First-principles data

Calculations on FeRh3 [I4/mmm] with r2SCAN yield a states at the Fermi level of 0.85 per eV per atom.